trigonal dicopper tin trisulfide (P-3m1) by PET-MAD-S 1.6 (machine-learned potential) → C11 124.8 GPa, C12 74.44 GPa, C13 57.85 GPa, C33 131.7 GPa, C44 12.59 GPa